Task: estimate the a dielectric-dependent hybrid + SOC result for the interface of LaScO3 with PbTi0.5Zr0.5O3, strained to KTaO3 (001).
Answer: hole barrier from LaScO3 into PbTi0.5Zr0.5O3 -0.924 eV, calculated energy gap of LaScO3 6.200 eV and calculated energy gap of PbTi0.5Zr0.5O3 3.133 eV

Q: What does LDA give for rhombohedral LiRuBi2O6 in R3 (remark: not the ground state)?
A: The N(E) within ~0.2 eV of EF is 0.556 states/eV per atom, the spin polarisation in the vicinity of the Fermi level is -6.71 % and the largest on-site spin moment is 0.744 μB.

Q: What does r2SCAN give for trigonal Ru5RhPt2 in P3m1 (+2.25% uniaxial strain along [11-20], other dimensions held)?
A: The N(E) within ~0.2 eV of EF is 1.026 states/eV per atom, the strain-induced change in total energy is 10.51 meV atom⁻¹ and the uniaxial stress (+ tensile, − compressive) is 10.55 GPa.

Q: What does r2SCAN give for hexagonal Tc3Rh in P63/mmc?
A: The magnetization M is 0.00 μB/atom.

Q: What does r2SCAN give for LuNi4B in P6/mmm?
A: The ε″ (interband, 3 eV) is 11 and the ε″ (interband, 5 eV) is 8.2.

Q: What does r2SCAN + SOC give for monoclinic LaAgSnTe3 in P21/m (remark: The undoped crystal's own electrons and holes change the coefficient by 10 μV/K or more up to 10¹⁸ per cm³ at 900 K, and the second set's often at heavier doping and lower temperature too. Those values hang on the gap, and on giving electrons and holes the same relaxation time. r2SCAN usually makes a gap too narrow. HSE06 gives these bands a gap of 1.11 eV)?
A: The Seebeck coefficient along the maximum-conductivity direction at zero doping and T = 600 K is 402 μV K⁻¹, the Seebeck coefficient along the maximum-conductivity direction at zero doping and T = 900 K is 223 μV K⁻¹, the undoped Seebeck coefficient along the second-best conducting direction at 600 K is 490 μV K⁻¹, the undoped Seebeck coefficient along the second-best conducting direction at 900 K is 329 μV K⁻¹ and the undoped Seebeck coefficient along the third-best conducting direction at 600 K is -150 μV K⁻¹.

Q: What does r2SCAN+rVV10 give for Rh(111) bonded to PbO(001) (litharge structure)?
A: The interlayer distance at the interface is 2.44 Å.

Q: What does r2SCAN give for a rubidium substitutional on barium in cubic Ba2NbIrO6 in Fm-3m (1 in 6) (remark: doubtful: two programs disagree under PBEsol)?
A: The substitution energy E_sub is 3.38 eV.

Q: What does r2SCAN give for tetragonal Ti9Ge5Si2 in I-42m (spin-orbit: if heavy)?
A: The phonon-limited resistivity at 300 K along the most conductive direction (r2SCAN, with any spin-orbit correction) is 30.04 μΩ-cm, the resistivity anisotropy ρ_max/ρ_min (r2SCAN, with any spin-orbit correction) is 4.54, the electrical resistivity due to phonon scattering at 77 K in the Ziman approximation, using r2SCAN with any correction for spin-orbit interaction is 7.32 μΩ-cm, the r2SCAN phonon-limited temperature coefficient of resistivity α at 300 K with any correction for spin-orbit coupling is 0.384 % per K, the electron Drude lifetime τD at T = 300 K from r2SCAN, with spin–orbit correction if any is 20.4 fs and the Drude plasma energy at the r2SCAN level, with any correction for the spin-orbit interaction is 1.96 eV.

Task: estimate the r2SCAN + SOC result for conduction-band electrons in monoclinic SrAg2MgF6 in P21/c.
Answer: thermoelectric power at 300 K and a carrier density of 1e+18 cm⁻³ -409 μV K⁻¹, thermoelectric power at 300 K and a carrier density of 1e+19 cm⁻³ -218 μV K⁻¹ and thermoelectric power at 300 K and a carrier density of 1e+20 cm⁻³ -71 μV K⁻¹

Q: What does r2SCAN give for trigonal Ta3V2W4 in P-3m1?
A: The ε″ (interband, 3 eV) is 19 and the ε″ (interband, 5 eV) is 24.

Task: estimate the r2SCAN result for tetragonal Sc4Pd3Ag in P4/mmm.
Answer: mean atoms-in-molecules (AIM) basin volume for Sc 11.2 Å³, mean atoms-in-molecules (AIM) basin volume for Pd 25.8 Å³ and mean atoms-in-molecules (AIM) basin volume for Ag 24.8 Å³